| formula | symmetry | system | method | calculated band gap [eV] | measured |
|---|---|---|---|---|---|
| zuktamrurite (FeP2) | - | - | HSE06 hybrid DFT | 1.57 | band gap 0.37 eV |
| PdGeS4 | C2/m, #12 | - | HSE06+D3(BJ) | 1.15 | - |
| HfSn2PtSe8 | Cm, #8 | two-dimensional crystal, N = 2 layers | rVV10 | 0.49 | - |
| Ruddlesden–Popper Sr3Ti2O7 | I4/mmm | - | HSE06 hybrid DFT | 3.44 | band gap 3.2 eV (layered perovskite) |
| Nb4O5 | P42/nmc, #137 | -2.4% (110) biaxial strain | r2SCAN meta-GGA | 0.00 | - |
| KTlSc2S4 | P-6m2, #187 | - | HSE06 hybrid DFT | 2.17 | - |
| CdAs2 | I4122 | -0.8% uniaxial strain along [110] | M06-HF | 5.36 | unstrained CdAs2 (I4122): band gap 1.0 eV (approximate value, crystalline) |
| Cu3PdBr8 | C2/m | - | HSE06 hybrid DFT | 1.86 | - |